| compound | space group | method | result |
|---|---|---|---|
| LiTaO3 (lithium tantalate) | Cmmm | r2SCAN | unit cell volume (20 atoms) 256.1 Å³ |
| GeSi2O6 | C222 | rigid-ion Morse (force field) | unit cell volume (18 atoms) 268.0 Å³ |